RhCo (R3̄m) | revTPSS | unit cell volume (hexagonal axes, 6 atoms): 73.40 Å³ | volume per atom: 12.23 Å³